| crystal | symmetry | system | functional | remark | result |
|---|---|---|---|---|---|
| Mn3RhS6 | R-3 | - | DFT-HSE06 | - | calculated energy band gap 0.00 eV |
| Pt5SiSb | P4/mmm, tetragonal | - | DFT-r2SCAN | - | E_form -0.44 eV/atom |
| NaTlSO4 | P31c, trigonal | - | DFT-r2SCAN | - | effective mass of electrons in the (001) plane 0.82 m_0; m_e*[001] 1.0 m_0 |
| LuScHf2Ge8 | Cm, monoclinic | - | HSE12s | - | average volume per atom 18.5 Å^3/atom |
| LuZrPSe | R3m, rhombohedral | - | DFT-PBEsol | - | electron-phonon resistivity at 300 K 45.4 μΩ·cm |
| AuPb | P21/m | - | rMS-RPBEl | - | average volume per atom 24.0 Å^3/atom |
| Li3Pa3VSe8 | R-3m, rhombohedral | - | DFT-r2SCAN | - | avg. Bader vol. (Li) 4.0 Å^3; avg. Bader vol. (Pa) 21.4 Å^3; avg. Bader vol. (V) 12.5 Å^3; avg. Bader vol. (Se) 34.5 Å^3 |
| BaCoAtO6 | P312, trigonal | - | r2SCAN+U | - | E_above_hull 35 meV/atom; calculated density 6.12 g/cm³; E_form (SOC) -1.207 eV/atom |
| PbNbF6 | R-3m, rhombohedral | - | DFT-HSE06 | - | calculated energy band gap 2.23 eV |
| WCr5 | Cmmm, orthorhombic | - | DFT-r2SCAN | - | 400–700 nm absorption cross section per volume of a sphere in water in the small-particle limit 6.9 μm²/μm³; 700–1350 nm absorption cross section per volume of a sphere in water in the small-particle limit 2.1 μm²/μm³ |
| Ba2BiSbO6 | C2/m | - | DFT-r2SCAN | - | Fröhlich coupling constant α for holes 2.81; hole-polaron binding energy E_b 164 meV; hole polaron effective mass 1.9 m_0; averaged LO-phonon energy E_LO 56 meV |
| Co2Te3 | C2/m, monoclinic | - | r2SCAN+rVV10 | - | calculated density 8.09 g/cm³; energy above the convex hull of competing phases 42 meV/atom; cohesive energy per atom 3.63 eV/atom; N(E_F) 0.38 per eV per atom |
| CaScBi | P4/nmm, tetragonal | - | r2SCAN+rVV10 | - | DOS at the Fermi level 0.69 per eV per atom |
| Ag2Cu2NpS4 | C2/m, monoclinic | - | r2SCAN shifted to the HSE06 gap | - | calculated absorption onset energy minus bandgap 0.37 eV; direct-transition absorption onset at α = 10 × 10⁴ cm⁻¹ 2.01 eV; direct absorption coefficient at 589 nm 11 per μm; limiting efficiency of a 0.5-micrometre-thick solar cell based on the direct absorption spectrum 24.0 % |
| PtC6N4H12Cl2 | P-1, triclinic | - | r2SCAN+rVV10 | - | B/G 2.05; longitudinal sound velocity 2.91 km s⁻¹; shear sound velocity 1.58 km s⁻¹; mean sound velocity v_m 1.77 km s⁻¹; Debye temperature θ_D 239 K; minimum phonon thermal conductivity 0.70 W/(m·K) |
| VFeCoGe | F-43m, cubic | - | DFT-r2SCAN | - | V 3d projected DOS at the Fermi level (states/eV per V atom) 0.53; Fe 3d projected DOS at the Fermi level (states/eV per Fe atom) 0.29; Co 3d projected DOS at the Fermi level (states/eV per Co atom) 0.23; Ge 4s projected DOS at the Fermi level (states/eV per Ge atom) 0.004; Ge 4p projected DOS at the Fermi level (states/eV per Ge atom) 0.075 |
| Hf3Ti2In | Cmmm, orthorhombic | - | MACE-MPA-0 (machine-learned potential) | - | E_form -0.06 eV/atom |
| Rb2LiCuCl4 | Fddd | - | r2SCAN+rVV10 | - | E_above_hull 26 meV/atom; cohesive energy per atom 3.40 eV/atom; calculated density 3.07 g/cm³ |
| Ti4SnSe8 | R-3m, rhombohedral | - | DFT-r2SCAN | - | Ti 3d projected DOS at the Fermi level (states/eV per Ti atom) 1.34; Sn 5s projected DOS at the Fermi level (states/eV per Sn atom) 0.022; Sn 5p projected DOS at the Fermi level (states/eV per Sn atom) 0.11; Se 4p projected DOS at the Fermi level (states/eV per Se atom) 0.087 |
| Nb5Ga2Ge | I4/mcm, tetragonal | - | DFT-r2SCAN | - | average volume per atom 16.8 Å^3/atom |
| Mn3FeCr8O16 | Cm, monoclinic | - | r2SCAN+U | - | elastic tensor component C46 -21.3 GPa |
| Y3Cu3Si | C2/m, monoclinic | - | DFT-r2SCAN | - | unscreened Drude plasma energy 2.73 eV; minimum unscreened plasma energy over polarizations 1.89 eV; lowest plasmon excitation energy 13.66 eV; −ε_1/ε_2 at 633 nm 0.32; total solar absorptance of an opaque surface 43 %; visible transmittance T_vis at a film thickness of 10 nm 37 % |
| SrCa2O3 | P-3m1 | - | DFT-r2SCAN | - | valence-band hole effective mass within the ab plane 1.5 m_0; hole effective mass along c 1.6 m_0 |
| ordered In0.5Ga0.5F3 | R-3, rhombohedral | negative charge carriers (e⁻) | r2SCAN+SOC | - | Seebeck coefficient at 900 K and a carrier concentration of 1e+18 cm⁻³ -551 μV/K; Seebeck coefficient at 900 K and a carrier concentration of 1e+19 cm⁻³ -354 μV/K; Seebeck coefficient at 900 K and a carrier concentration of 1e+20 cm⁻³ -169 μV/K |
| LaMg8Ni4 | I4/mmm, tetragonal | - | DFT-r2SCAN | - | ⟨q_Bader⟩(La) 1.03 e; ⟨q_Bader⟩(Mg) 1.25 e; ⟨q_Bader⟩(Ni) -2.77 e |
| ordered GaAs0.5Sb0.5 | R-3m, rhombohedral | - | DFT-PBEsol | - | DOS within ~0.2 eV of E_F 0.452 states/eV per atom; mean Fermi velocity ⟨v_F⟩ 9.724 10⁵ m/s; isotropic shear modulus μ (Hill approximation) 24.29 GPa; E_VRH 65.48 GPa; elastic constant C11 106.9 GPa; elastic constant C12 52.02 GPa |
| InGaMo2O8 | P-3m1, trigonal | - | r2SCAN+U | - | hole effective mass along c 1.7 m_0 |
| Ni4Cu3 | I4/mmm | - | r2SCAN+rVV10 | - | DOS within ~0.4 eV of E_F 0.854 states/eV per atom; electron spin polarization in an energy window around E_F -64.28 %; largest on-site spin moment 0.683 Bohr magnetons |
| Rb2Pt(CN)4 | Imma, orthorhombic | - | DD-r2SCANH with spin-orbit coupling | - | calculated energy band gap 5.22 eV |
| Sc8C5 | C2/m | - | DFT-r2SCAN | - | elastic tensor component C46 0.5 GPa |
| MgGa2GeN4 | I-42m | Al on Ge's site | r2SCAN with HSE06 band edges | further charges may be stable | unpaired electron count at charge 0 1; unpaired electron count at charge -1 0.00 |
| IrSiTe | P21/c, monoclinic | - | DFT-r2SCAN | - | avg. Bader vol. (Ir) 21.6 Å^3; avg. Bader vol. (Si) 12.2 Å^3; avg. Bader vol. (Te) 24.6 Å^3 |